First-principles data

The Ni_Mg defect in MgGeN2 (magnesium germanium nitride) (I-42d) was studied in r²SCAN with HSE06 band edges, where its transition level above valence band (+2/+1) equals 0.04 eV, its transition level below conduction band (+2/+1) equals 3.92 eV, its transition level above valence band (+1/0) equals 1.29 eV, its transition level below conduction band (+1/0) equals 2.67 eV, its transition level above valence band (0/-1) equals 3.38 eV and its transition level below conduction band (0/-1) equals 0.58 eV.
Within HSE06, Ge on Hf's site in amorphous La2Hf2O7 (mean over sites) (remark: this method failed its lab check; a learned potential made the glass) is found to have a transition level above valence band (+1/0) of 0.78 eV, a transition level below conduction band (+1/0) of 4.55 eV, a transition level above valence band (0/-1) of 4.24 eV, a transition level below conduction band (0/-1) of 1.09 eV, a transition level above valence band (-1/-2) of 2.88 eV and a transition level below conduction band (-1/-2) of 2.45 eV.
The In_Ba defect in barium indium oxide BaIn2O4 (P21/c) (site 4e at 0.25 0.74 0.31) was studied in DD-RSH-CAM, where its transition level above valence band (+1/0) equals 3.91 eV and its transition level below conduction band (+1/0) equals 0.00 eV.
Al on Si's site next to Mg on Si's site in alpha-quartz SiO2 (P3221) was studied in r2SCAN, where its transition level above valence band (-1/-2) equals 2.33 eV.
The V_Ag defect in monoclinic silver(I) carbonate was studied in HSE06, where its transition level above valence band (0/-1) equals 0.11 eV and its transition level below conduction band (0/-1) equals 1.77 eV.
The V_O defect in barium silver gold oxide Ba4AgAuO6 (Cmcm) (site 8f at 0 0.27 0.61) was studied in HSE06 (remark: further charges may be stable), where its transition level above valence band (+1/0) equals 0.95 eV and its transition level below conduction band (+1/0) equals 2.11 eV.
The Sb_i defect in Mg4Sb2O9 (P-3c1) was studied in r²SCAN with HSE06 band edges (remark: further charges may be stable), where its transition level above valence band (+5/+3) equals 1.81 eV and its transition level below conduction band (+5/+3) equals 3.01 eV.
Within DD-RSH-CAM, the V_O defect in beta-tin(II) tetraborate (site 4b at 0.14 0.73 0.77) (remark: further charges may be stable) is found to have a transition level above valence band (+2/0) of 3.12 eV and a transition level below conduction band (+2/0) of 2.78 eV.
Within HSE06, interstitial Cu in α-TeO2 (P41212) is found to have a transition level above valence band (+2/+1) of 1.51 eV, a transition level below conduction band (+2/+1) of 2.65 eV, a transition level above valence band (+1/-1) of 2.91 eV and a transition level below conduction band (+1/-1) of 1.25 eV.
Within r2SCAN, the V_Hf defect in HfO2 (hafnium dioxide) (Pca21) (remark: the host may rearrange around v_Hf(-1); v_Hf can rearrange into a lower defect) is found to have a transition level above valence band (-1/-2) of 1.10 eV.
Interstitial Cu in As2O5 (P41212) was studied in HSE06 (remark: further charges may be stable), where its transition level above valence band (+2/+1) equals 1.57 eV and its transition level below conduction band (+2/+1) equals 2.11 eV.
Within HSE06, the Se_Zn defect in Zn3Se2S (Cc) (site 4a at 0.0 0.24 0.51) (remark: further charges may be stable) is found to have a transition level above valence band (+2/+1) of 0.19 eV, a transition level below conduction band (+2/+1) of 2.49 eV, a transition level above valence band (+1/0) of 0.69 eV, a transition level below conduction band (+1/0) of 1.98 eV, a transition level above valence band (0/-2) of 1.99 eV and a transition level below conduction band (0/-2) of 0.68 eV.
The N_Se defect in ternary skutterudite Rh2Ge3Se3 (R-3) (site 18f at 0.05 0.6 0.6) was studied in HSE06, where its transition level above valence band (0/-1) equals 0.00 eV and its transition level below conduction band (0/-1) equals 0.97 eV.
Within r²SCAN+rVV10 with HSE06 band edges, the Al_i defect in hexagonal boron nitride (remark: further charges may be stable) is found to have a transition level above valence band (+3/+1) of 1.62 eV, a transition level below conduction band (+3/+1) of 3.89 eV, a transition level above valence band (+1/0) of 3.99 eV, a transition level below conduction band (+1/0) of 1.53 eV, a transition level above valence band (0/-1) of 4.76 eV and a transition level below conduction band (0/-1) of 0.76 eV.
Mg vacancy in MgCdSi2As4 (I-4) was studied in HSE06 (remark: further charges may be stable), where its transition level above valence band (-1/-2) equals 0.65 eV and its transition level below conduction band (-1/-2) equals 1.23 eV.
Within r²SCAN with HSE06 band edges, the Pb_Bi defect in gamma-BiBO is found to have a transition level above valence band (+1/0) of 0.74 eV, a transition level below conduction band (+1/0) of 4.19 eV, a transition level above valence band (0/-1) of 1.13 eV and a transition level below conduction band (0/-1) of 3.81 eV.